Computed values

DFT (r2SCAN) predicts that Ba2BiNbO6 (space group Fm-3m, cubic) has a cell volume of 637.2 Å³ and a number of formula units Z of 4.

r2SCAN+rVV10 predicts that CsTl2NbS4 (space group I-42m, tetragonal) has a cell volume (16 atoms) of 488.3 Å³.

DFT (r2SCAN) gives Li4HgTeO6 (space group C2, monoclinic) a cell volume of 249.1 Å³ and a number of atoms in the cell of 24.

r2SCAN+U+rVV10 predicts that Fe5Br2Cl10 (space group P2/m, monoclinic) has a cell volume of 395.4 Å³ and a number of atoms in the cell of 17.

PET-OMAD-S (machine-learned potential) gives 3C-SiC (space group F-43m) a cell volume (Z = 4) of 82.77 Å³.

DFT (LDA) predicts that palladium disulfide (PdS2) (space group Pbca, orthorhombic) has a cell volume (Z = 4) of 210.1 Å³.

DFT (PBEsol) predicts that vanadium monoboride (VB) (space group Pnma, orthorhombic) has a cell volume (Z = 4) of 71.03 Å³.

rev-vdW-DF2 gives ZrVS3Se (space group P3m1) a cell volume of 123.1 Å³ and a number of formula units Z of 1.

DFT (r2SCAN) predicts that ZnPtSeO6 (space group P312, trigonal) has a cell volume of 95.13 Å³ and a number of formula units Z of 1.

r2SCAN+rVV10 predicts that Cd5TeSe4 (space group P3m1) has a cell volume (20 atoms) of 591.6 Å³ and a volume per atom of 29.58 Å³.

DFT (PBEsol) predicts that Y4In3GaAl8 (space group I4/mmm, tetragonal) has a cell volume (32 atoms) of 639.0 Å³.

r2SCAN+rVV10 gives scandium oxybromide (ScOBr) (space group Pnma, orthorhombic) a cell volume of 1446 Å³ and a number of atoms in the cell of 72.

PET-OMat-S (machine-learned potential) gives LaOs2Al2B (space group P4/mmm) a cell volume of 101.8 Å³ and a number of formula units Z of 1.

DFT (PBEsol) predicts that LiTaO2 (space group P63/mmc, hexagonal) has a cell volume of 75.43 Å³, a number of atoms in the cell of 8 and a volume per atom of 9.429 Å³.

hybrid DFT (HSE06) gives Sc16PoTe8S15 (space group Cmm2, orthorhombic) a cell volume of 2034 Å³, a number of atoms in the cell of 80 and a volume per atom of 25.42 Å³.

DFT (r2SCAN) gives Eu2HfO5 (space group Imm2) a cell volume (16 atoms) of 226.7 Å³.

DFT (PBEsol) predicts that MgPb4S4Se (space group C2/m, monoclinic) has a cell volume (Z = 2) of 493.4 Å³.

r2SCAN+rVV10 predicts that Cd4Al6Te13 (space group I-43m, cubic) has a cell volume (46 atoms) of 1716 Å³ and a volume per atom of 37.31 Å³.

DFT (PBEsol) predicts that LiLa2AuO2S2 (space group P-4m2) has a cell volume of 138.9 Å³ and a number of atoms in the cell of 8.

DFT (PBE) predicts that DyLaRu6B4 (space group P6/mmm, hexagonal) has a cell volume of 161.6 Å³, a number of formula units Z of 1 and a volume per atom of 13.47 Å³.

DFT (r2SCAN) predicts that dipotassium disulfide (KS) (space group P63/mmc, hexagonal) has a cell volume (8 atoms) of 240.6 Å³.

DFT (r2SCAN) gives TaWMo2As4 (space group Pmm2, orthorhombic) a cell volume (8 atoms) of 131.9 Å³.

PET-MAD-S 1.6 (machine-learned potential) gives CoPtPd2Si5 (space group P3m1) a cell volume (9 atoms) of 136.9 Å³ and a volume per atom of 15.21 Å³.

HISS gives RhCo3Ni2Al6 (space group I4/mmm) (remark: doubtful) a cell volume of 291.9 Å³ and a number of atoms in the cell of 24.

DFT (r2SCAN) predicts that Zr9Be8PbSi8Bi (space group P-3m1, trigonal) has a cell volume (54 atoms) of 879.1 Å³ and a volume per atom of 16.28 Å³.

DFT (r2SCAN) gives Pb3Zn2Te5 (space group I-4m2, tetragonal) a cell volume of 776.4 Å³ and a number of formula units Z of 2.

DFT (r2SCAN) gives MgBe2V2O8 (space group P-3, trigonal) a cell volume of 143.7 Å³ and a number of atoms in the cell of 13.

DFT (r2SCAN) gives Hf2TiRh3 (space group Immm, orthorhombic) a cell volume (Z = 2) of 200.0 Å³ and a volume per atom of 16.67 Å³.

DFT (r2SCAN) gives CSi3 (space group P-4m2) a cell volume (4 atoms) of 58.81 Å³.

DFT (r2SCAN) gives ScAlTiO5 (space group Pnnm) a cell volume (32 atoms) of 421.4 Å³.

DFT (PBE) predicts that TiPtSi (space group Pnma, orthorhombic) has a cell volume (12 atoms) of 179.8 Å³.

DFT (r2SCAN) gives GdFe4Al8 (space group I4/mmm) a cell volume of 381.9 Å³, a number of formula units Z of 2 and a volume per atom of 14.69 Å³.